quadruple perovskite CaCu3Mn4O12 by DFT-r2SCAN -> conventional cell volume (40 atoms) 370.4 Å³
tetragonal HfCuSiAs (P4/nmm) by DFT-PBEsol -> conventional cell volume (8 atoms) 123.8 Å³
trigonal HfTa5C6 (P-3m1) by DFT-PBEsol -> conventional cell volume 133.5 Å³, number of formula units Z 1
fcc strontium by DFT-HSE06 -> conventional cell volume 228.4 Å³, number of atoms in the cell 4
trigonal CaZnO2 (P3m1) by rigid-ion Morse (force field) -> conventional cell volume (Z = 3) 179.6 Å³
AgAu2Sn (F-43m) by PET-OMAD-S (machine-learned potential) -> conventional cell volume 296.8 Å³, number of atoms in the cell 16
rhombohedral Hf2Cr3Mn (R-3m) by DFT-HSE06 -> conventional cell volume (hexagonal axes) 256.2 Å³, number of atoms in the cell 18
α-bismuth iron oxide by r2SCANh -> conventional cell volume (hexagonal axes) 372.6 Å³, number of formula units Z 6
trigonal Hg3In2S6 (P3m1) by vdW-DF2 -> conventional cell volume (Z = 1) 313.9 Å³
monoclinic Ag5Zn2Ga5 (C2/m) by DFT-r2SCAN -> conventional cell volume (24 atoms) 420.0 Å³
orthorhombic CaPtGa2 (Cmcm) by PET-OMAD-S (machine-learned potential) -> conventional cell volume (16 atoms) 297.6 Å³, volume per atom 18.60 Å³
triclinic SrHfV2O8 (P-1) by r2SCAN+U -> conventional cell volume (48 atoms) 579.4 Å³, volume per atom 12.07 Å³